Eu₂AmMoO₆ (P1̄), 151Eu Mössbauer spectroscopy by DFT-r2SCAN -> Eu isomer shift relative to EuF₃ -8.4 mm/s
TaNb₃Mo (Cm) by DFT-r2SCAN -> unscreened free-carrier plasma energy ħω_p 6.53 eV, minimum Drude plasma frequency over polarization directions 5.92 eV, position of the lowest plasmon resonance 10.58 eV, −ε_1/ε_2 at 633 nm 0.16, fraction of incident sunlight absorbed by an opaque specimen 31 %, T_vis of a 10 nm film 19 %
GeAsTe (Pnna) by DFT-HSE06 -> electronic dielectric constant 9.72, refraction index 3.12, Δn 0.440, sub-gap reflectivity R 0.265, electronic polarizability 15.7 Å³ per formula unit
Hf₂Fe₃Ge (R3̄m) by DFT-r2SCAN -> net magnetic moment μ 0.74 μ_B/atom
La₅AgTe₄ (Immm) by r2SCAN+rVV10 -> ΔH_f -1.49 eV per atom
TlLu(CO₃)₂ (C2/c) by DFT-r2SCAN -> EFG tensor eigenvalue V_zz for C 2.88 ×10²¹ V/m², EFG asymmetry parameter η at the C site 0.08
rhombohedral NaHF₂(011̄2)/cubic GaAs(110) stack by r2SCAN+rVV10 with HSE06 band edges -> ΔE_v (NaHF₂ relative to GaAs) -5.29 eV, ΔE_c (NaHF₂ relative to GaAs) 2.81 eV
W5NiIr4 (P4/mmm), 193Ir Mössbauer spectrum by DFT-r2SCAN -> mean IS (vs. metallic Ir) 0.78 mm/s